Calculated properties

La2MgSnTe6 in P21/m was studied in r2SCAN+rVV10, where its unit cell volume (Z = 2) equals 622.0 Å³ and its volume per atom equals 31.10 Å³.

Within GGA-PBEsol, Ag<sub>3</sub>POTe<sub>3</sub> in Cm is found to have a unit cell volume (16 atoms) of 415.8 Å³.

Na2TiMoO6 in P4/mmm was studied in AM05, where its cell volume equals 114.7 Å³, its number of formula units Z equals 1 and its volume per atom equals 11.47 Å³.

Within r²SCAN, Mg3IrO5 in P-1 is found to have a volume of the conventional unit cell (Z = 4) of 381.6 Å³.

Within GGA-PBEsol, ZrTa<sub>4</sub>Co intermetallic in P4/mmm is found to have a volume of the unit cell (6 atoms) of 101.9 Å³ and a volume per atom of 16.98 Å³.

the ruthenium nickel silicide RuNi<sub>5</sub>Si<sub>6</sub> in Pmm2 was studied in mBEEF, where its unit-cell volume (12 atoms) equals 137.5 Å³ and its volume per atom equals 11.46 Å³.

Within GGA-PBEsol, the iridium silicide IrSi in P2<sub>1</sub>3 is found to have a unit cell volume (Z = 4) of 105.8 Å³ and a volume per atom of 13.22 Å³.

Rh<sub>2</sub>GeAs in Pmc2<sub>1</sub> was studied in GGA-PBEsol, where its volume of the conventional unit cell equals 120.5 Å³ and its number of formula units Z equals 2.

Within optPBE-vdW, the hafnium zirconium antimonide Hf<sub>3</sub>ZrSb<sub>2</sub> in C2/m is found to have a volume of the conventional unit cell (12 atoms) of 270.4 Å³.

Within SCAN, the potassium zinc arsenide KZnAs in P-6m2 is found to have a unit cell volume of 78.14 Å³ and a number of atoms in the cell of 3.

AgCu<sub>2</sub>Sn intermetallic in Amm2 was studied in GGA-PBEsol, where its unit cell volume (Z = 4) equals 246.5 Å³.

PbSrPI in Pmm2 was studied in vdW-DF-cx, where its unit cell volume equals 173.7 Å³ and its number of atoms in the cell equals 4.

the scandium telluride Sc<sub>2</sub>Te<sub>3</sub> in Fddd was studied in PET-OMAD-S (machine-learned potential), where its cell volume V (Z = 16) equals 2284 Å³ and its volume per atom equals 28.55 Å³.

Within SevenNet-l3i5 (machine-learned potential), Zr<sub>2</sub>Zn<sub>3</sub>Al<sub>2</sub>Sn intermetallic in F222 is found to have a unit cell volume (64 atoms) of 1135 Å³ and a volume per atom of 17.74 Å³.

anti-CdI2-type Ti<sub>2</sub>O was studied in r²SCAN, where its unit cell volume equals 36.32 Å³ and its number of atoms in the cell equals 3.

Within r²SCAN, the barium strontium niobium oxide BaSr<sub>7</sub>Nb<sub>8</sub>O<sub>24</sub> in Pm-3m is found to have a cell volume (40 atoms) of 529.6 Å³ and a volume per atom of 13.24 Å³.